Computed values

compound; space group; method; result
Tm-Al compound TmAl; Pbcm, #57; r2SCAN meta-GGA; "Al–Al nearest-neighbor distance 2.70 Å; dNN(Tm–Al) 3.00 Å"
Ti-Zn-Ga compound Ti₆ZnGa; Pm3̄, #200; DFT (PBEsol); electrical resistivity at 300 K 33.4 μΩ cm